First-principles data

Task: estimate the r2SCAN+rVV10 result for a rhombohedral SrZrN2(10-14)/cubic Gd2Sn2O7(110) junction.
Answer: work of separation (WoS) 1.54 J/m² and shortest interfacial contact distance 2.04 Å